First-principles data

Formula, Space group, System, Functional, Volume [Å³ per atom]
Mg2IrSi, P63/mmc, -, r²SCAN, 17
ZrTiO4, #121, without spin polarization, r²SCAN, 10